Y2Ni (10-11) [P3m1, No. 156], spin-restricted
functional: GGA-PBEsol
remark: perhaps lowered by a distortion
γ_surf: 1.08 J/m²